Calculated properties

With DFT-r2SCAN, we obtain for Ba2MgMoO6 (space group Fm-3m) a conventional cell volume (40 atoms) of 530.8 Å³ and a volume per atom of 13.27 Å³.
Calculations on TiHfO4 (space group F-43m, No. 216) with PBEsol+D3(BJ)+SOC yield a cell volume of 640.9 Å³ and a number of formula units Z of 4.